Simulation summary

- rhombohedral silver technetium chloride Ag₂TcCl₆ in R-3: r2SCAN+rVV10 shifted to the HSE06 gap ordinary refractive index at 589 nm 2.40, refractive index along the c axis at 589 nm 2.34
- orthorhombic Cs₂Sr(N₃)₄ in Cmcm: r2SCAN shifted to the HSE06 gap refractive index along the a axis at 589 nm 2.11, real part of the refractive index for E ∥ b at 589 nm 1.68, refractive index along the c axis at 589 nm 1.67
- rhombohedral nickel perchlorate (Ni(ClO₄)₂) in R-3: r2SCAN+rVV10 shifted to the HSE06 gap ordinary refractive index at 589 nm 1.66, refractive index along the c axis at 589 nm 1.68
- rhombohedral rubidium yttrium oxide RbYO₂ in R-3m: r2SCAN shifted to the HSE06 gap ordinary refractive index at 589 nm 1.87, refractive index along the c axis at 589 nm 1.81
- LiAlCl4 in P21/c: r2SCAN shifted to the HSE06 gap real part of the refractive index for E ∥ b at 589 nm 1.64, refractive index n for 589 nm light polarised at 34° to the c axis 1.65, RI at 589 nm (vibration direction 37° from a) 1.66
- BiPSe4 in C2/c: r2SCAN+rVV10 shifted to the HSE06 gap refractive index n for 589 nm light polarised at 3° to the c axis 3.11, real part of the refractive index for E ∥ b at 589 nm 3.33, refractive index at 589 nm for light polarized almost perpendicular to the bc plane 3.88
- monoclinic Pb₂In(PO₄)(P₂O₇) in P2₁/c: r2SCAN shifted to the HSE06 gap with spin–orbit coupling RI at 589 nm (close to the ab-plane normal) 1.86, real part of the refractive index for E ∥ b at 589 nm 1.86, RI at 589 nm (vibration direction 3° from a) 1.88
- RbAgTcF6 in P-31c: r2SCAN shifted to the HSE06 gap ordinary refractive index at 589 nm 1.64, refractive index along the c axis at 589 nm 1.63
- orthorhombic acetonitrile (C₂H₃N) in Cmc2₁: r2SCAN+rVV10 shifted to the HSE06 gap refractive index along the a axis at 589 nm 1.49, real part of the refractive index for E ∥ b at 589 nm 1.70, refractive index along the c axis at 589 nm 1.65
- triclinic C₂₂H₃₈O₆ in P1: r2SCAN+rVV10 shifted to the HSE06 gap n (λ = 589 nm, E at 30° to b) 1.58, RI at 589 nm (vibration direction 49° from a) 1.60, refractive index n for 589 nm light polarised at 32° to the c axis 1.67
- orthorhombic Sr₂Pa(SH)S₄ in Cmc2₁: r2SCAN shifted to the HSE06 gap refractive index along the a axis at 589 nm 2.56, real part of the refractive index for E ∥ b at 589 nm 2.59, refractive index along the c axis at 589 nm 2.38
- monoclinic thallium iron palladium bromide TlFe₂PdBr₈ in Cm: r2SCAN+U+rVV10 shifted to the HSE06 gap refractive index at 589 nm for light polarized almost perpendicular to the bc plane 2.48, refractive index n for 589 nm light polarised at 4° to the c axis 2.69, real part of the refractive index for E ∥ b at 589 nm 2.77
- monoclinic cesium chromium oxide Cs₃CrO₄ in C2: r2SCAN+U shifted to the HSE06 gap RI at 589 nm (vibration direction 23° from a) 1.79, real part of the refractive index for E ∥ b at 589 nm 1.81, refractive index n for 589 nm light polarised at 13° to the c axis 1.82
- rhombohedral thallium uranium oxide Tl₆UO₁₂ in R-3: r2SCAN shifted to the HSE06 gap ordinary refractive index at 589 nm 2.62, refractive index along the c axis at 589 nm 2.48
- C22H29BO4 in P1: r2SCAN+rVV10 shifted to the HSE06 gap n (λ = 589 nm, E at 34° to b) 1.57, refractive index at 589 nm for light polarized almost perpendicular to the bc plane 1.74, refractive index n for 589 nm light polarised at 54° to the c axis 1.87
- monoclinic BiTa(P₂O₇)₂ in P2₁/c: r2SCAN shifted to the HSE06 gap real part of the refractive index for E ∥ b at 589 nm 1.70, refractive index n for 589 nm light polarised at 27° to the c axis 1.70, RI at 589 nm (vibration direction 26° from a) 1.74
- triclinic cesium potassium titanium bromide CsKTi₂Br₈ in P-1: r2SCAN+U+rVV10 shifted to the HSE06 gap RI at 589 nm (vibration direction 63° from a) 1.82, refractive index n for 589 nm light polarised at 26° to the c axis 1.83, n (λ = 589 nm, E at 30° to b) 1.83
- K3In3SnBr8 in R-3m: r2SCAN+rVV10 shifted to the HSE06 gap ordinary refractive index at 589 nm 2.05, refractive index along the c axis at 589 nm 2.04
- triclinic C₉H₁₁CdClN₆O in P-1: r2SCAN+rVV10 shifted to the HSE06 gap n (λ = 589 nm, E at 42° to b) 1.61, RI at 589 nm (vibration direction 39° from a) 1.79, refractive index n for 589 nm light polarised at 43° to the c axis 1.86
- CaY2MoO6 in P1: r2SCAN+U shifted to the HSE06 gap n (λ = 589 nm, E at 63° to b) 2.05, refractive index n for 589 nm light polarised at 13° to the c axis 2.16, RI at 589 nm (vibration direction 15° from a) 2.20
- orthorhombic barium zinc selenide BaZnSe₂ in Pmc2₁: r2SCAN+rVV10 shifted to the HSE06 gap refractive index along the a axis at 589 nm 2.77, real part of the refractive index for E ∥ b at 589 nm 2.80, refractive index along the c axis at 589 nm 2.72
- monoclinic barium iron tantalum oxide Ba₃FeTa₂O₉ in C2/m: r2SCAN+U shifted to the HSE06 gap refractive index n for 589 nm light polarised at 27° to the c axis 2.18, n (λ = 589 nm, E at 17° to b) 2.21, RI at 589 nm (vibration direction 31° from a) 2.22
- monoclinic GaSnO₂Cl in P2₁/m: r2SCAN+rVV10 shifted to the HSE06 gap RI at 589 nm (close to the ab-plane normal) 1.95, RI at 589 nm (vibration direction 3° from a) 1.96, real part of the refractive index for E ∥ b at 589 nm 1.97
- triclinic C₆H₉ClN₂O₆P₂ in P-1: r2SCAN+rVV10 shifted to the HSE06 gap RI at 589 nm (vibration direction 29° from a) 1.58, n (λ = 589 nm, E at 8° to b) 1.85, refractive index n for 589 nm light polarised at 49° to the c axis 1.94
- monoclinic Rb₂UO₂Cl₄ in C2/m: r2SCAN+rVV10 shifted to the HSE06 gap refractive index n for 589 nm light polarised at 41° to the c axis 1.73, RI at 589 nm (vibration direction 30° from a) 1.75, real part of the refractive index for E ∥ b at 589 nm 1.78
- monoclinic rubidium cerium bismuth selenide Rb₂CeBiSe₄ in P2/m: r2SCAN+rVV10 shifted to the HSE06 gap RI at 589 nm (close to the ab-plane normal) 2.29, RI at 589 nm (vibration direction 3° from a) 2.47, real part of the refractive index for E ∥ b at 589 nm 2.51
- triclinic C₁₇H₁₇NO₅ in P-1: r2SCAN+rVV10 shifted to the HSE06 gap n (λ = 589 nm, E at 7° to b) 1.66, RI at 589 nm (vibration direction 32° from a) 1.71, refractive index n for 589 nm light polarised at 34° to the c axis 1.95
- Rb4KAg3F12 in I4/mmm: r2SCAN shifted to the HSE06 gap ordinary refractive index at 589 nm 1.21, refractive index along the c axis at 589 nm 1.40
- Cs2Bi2NpS6 in C2/m: r2SCAN+rVV10 shifted to the HSE06 gap n(589 nm, E ⊥ ab) 2.38, refractive index along the a axis at 589 nm 2.69, real part of the refractive index for E ∥ b at 589 nm 2.69
- InCmSe2 in R-3m: r2SCAN+rVV10 shifted to the HSE06 gap ordinary refractive index at 589 nm 3.50, refractive index along the c axis at 589 nm 3.64
- tetragonal sodium thallium cadmium fluoride NaTlCdF₆ in P4₂nm: r2SCAN shifted to the HSE06 gap ordinary refractive index at 589 nm 1.53, refractive index along the c axis at 589 nm 1.56
- tetragonal yttrium molybdenum oxide Y₂MoO₆ in I4₁/acd: r2SCAN shifted to the HSE06 gap ordinary refractive index at 589 nm 2.15, refractive index along the c axis at 589 nm 2.24